DFT results

| Formula | Symmetry | System | Method | Remark | Result |
|---|---|---|---|---|---|
| orthorhombic N2 Sc1 Zr2 | No. 71 | - | r²SCAN | - | spectral reflectance R(λ) at 450 nm 48 %; spectral reflectance R(λ) at 550 nm 41 %; spectral reflectance R(λ) at 633 nm 40 %; spectral reflectance R(λ) at 650 nm 42 % |
| In7P2AsSb4 | R3m | - | PET-OMAD-S (machine-learned potential) | - | softest optical mode frequency at q = 0 (negative if unstable) 20.44 cm⁻¹ |
| orthorhombic Au1 Na1 Te3 Th1 | No. 63 | - | r2SCAN+rVV10 | - | hull distance 15 meV per atom; crystal binding energy relative to isolated atoms 4.18 eV atom⁻¹; density 7.53 g/cm³; formation energy E_f calculated with spin–orbit coupling (SOC) -1.042 eV atom⁻¹ |
| CsLiMnTe2 | I-4m2 | - | r2SCAN+rVV10 | - | EFG asymmetry parameter η at the Mn site 0.00; unsigned quadrupole coupling constant (QCC) of Mn 10.2 MHz; maximum manganese nuclear quadrupole resonance (NQR) frequency 3.05 MHz; V_zz at the Te nucleus 10.7 ×10²¹ V/m²; EFG asymmetry parameter η at the Te site 0.77 |
| cattierite (CoS2) | - | start: PBEsol | G0W0 from PBEsol | - | G0W0/PBEsol hot-electron lifetime at 2 eV 4.1 fs; electron inelastic mean free path at 2 eV (G0W0 on top of PBEsol) 0.8 nm; PBEsol+G0W0 quasiparticle lifetime of holes 2 eV below the Fermi level 3.8 fs; inelastic mean free path λ_h for holes at 2 eV from one-shot GW with a PBEsol starting point 0.4 nm; electron inelastic mean free path at 5 eV (G0W0 on top of PBEsol) 1.2 nm; ratio of majority-spin to minority-spin electron inelastic mean free paths at 2 eV (G0W0 on PBEsol) 1.4 |
| orthorhombic Al2 Au3 Cu1 | No. 74 | - | r²SCAN | - | interband imaginary permittivity ε″ at 3 eV 11; interband imaginary permittivity ε″ at 5 eV 3.6 |
| Ba2Ni5Si4 | C2/m | - | r²SCAN | - | bulk modulus K 73 GPa |
| Zr2TlC MAX phase | - | - | r²SCAN | - | lattice vibrational free energy at 50 K 46 meV per atom; lattice vibrational free energy at 100 K 42 meV per atom; lattice vibrational free energy at 200 K 26 meV per atom; lattice vibrational free energy at 298 K 0.0 meV per atom; lattice vibrational free energy at 600 K -119 meV per atom; lattice vibrational free energy at 1000 K -334 meV per atom |
| rhombohedral Ca1 O4 U1 | No. 166 | at T = 600 K | r²SCAN | - | wavenumber below which vibrational modes carry 50% of the heat current 93 cm⁻¹; wavenumber below which vibrational modes carry 90% of the heat current 399 cm⁻¹ |
| Y2MnF8 | C2/m | - | HSE | - | calculated minimum vertical gap between the valence and conduction bands 7.17 eV |
| tetragonal O6 Rh1 Sr2 Ta1 | No. 87 | Rh_Sr | r2SCAN with HSE06 band edges | - | ZPL energy for electron capture by the +1 charge state 1.97 eV; Franck–Condon shift for electron capture at charge +1 1.00 eV; mean phonon energy ħω for electron capture at q = +1 60 meV; classical CC-diagram barrier to nonradiative electron trapping by a defect of charge +1 0.23 eV; photoluminescence peak energy for radiative recombination of a conduction-band electron with the defect in charge state +1 0.97 eV; free-to-bound emission linewidth at 300 K (electron capture in charge state +1) 0.64 eV |
| orthorhombic Au2 Cu1 Ni1 | No. 47 | - | r²SCAN | - | softest optical mode frequency at q = 0 (negative if unstable) 80.85 cm⁻¹ |
| orthorhombic Ag1 Al4 Rh1 Y2 | No. 38 | - | r²SCAN | - | bulk modulus K 92 GPa |
| orthorhombic As1 Pd1 Tm1 | No. 62 | - | r2SCAN+SOC | The undoped crystal's own electrons and holes change the coefficient by 10 μV/K or more up to 10¹⁹ per cm³ at 300 K, up to 10²⁰ at 600 K and up to 10²⁰ at 900 K, and the second set's often at heavier doping and lower temperature too. Those values, of which some even have their sign reversed, hang on the gap, and on giving electrons and holes the same relaxation time. r2SCAN usually makes a gap too narrow. In the DFT code and without spin-orbit coupling, HSE06 gives these bands no gap | S (undoped, τ ∝ 1/DOS, 300 K) 36 μV K⁻¹; S (undoped, τ ∝ 1/DOS, 600 K) 71 μV K⁻¹; S (undoped, τ ∝ 1/DOS, 900 K) 76 μV K⁻¹ |
| CaCu4In | F-43m | +1.5% uniaxial strain along [001] | GGA-PBEsol | - | softest optical mode frequency at q = 0 (negative if unstable) 102.7 cm⁻¹ |
| Mg3NbO5 | P1 | - | r²SCAN | - | volume 10.2 Å^3/atom |
| orthorhombic F6 Na2 U1 | No. 71 | - | r2SCAN+U | - | constant-volume specific heat (Cv, 298 K) 0.500 J g⁻¹ K⁻¹ |
| tetragonal Cu1 Mo1 Ni2 | No. 119 | - | GGA-PBEsol | - | volume 11.8 Å^3/atom |
| monoclinic B2 La5 N6 | No. 12 | - | r²SCAN | - | CIELAB lightness 55; color coordinate a* -1; CIE b* -3; chroma in the CIE L*a*b* colour space 3 |
| rhombohedral Cl6 Cu2 Sn1 | No. 146 | - | HSE06+D3 | - | volume 24.2 Å^3/atom |
| trigonal Ca1 H8 Mg2 Ru1 | No. 164 | - | r²SCAN | - | average net Bader charge per Ca atom 1.56 e; average net Bader charge per Mg atom 1.68 e; average net Bader charge per Ru atom -0.34 e; average net Bader charge per H atom -0.57 e |
| Ba2MnMoO6 | R-3m | - | r2SCAN+U | - | V_zz at the Mn nucleus 1.90 ×10²¹ V/m²; EFG asymmetry parameter η at the Mn site 0.01; unsigned quadrupole coupling constant (QCC) of Mn 15.2 MHz; maximum manganese nuclear quadrupole resonance (NQR) frequency 4.56 MHz |
| pyrochlore Nd2Zr2O7 | - | - | GW (G0W0 from r2SCAN) | 4f levels left out | calculated minimum vertical gap between the valence and conduction bands 5.66 eV; VBM quasiparticle weight Z 0.77; Z_CBM 0.82 |
| monoclinic In3 Te4 | No. 12 | - | r2SCAN+rVV10 | - | mean interband ε″ (800–2500 nm) 9.8 |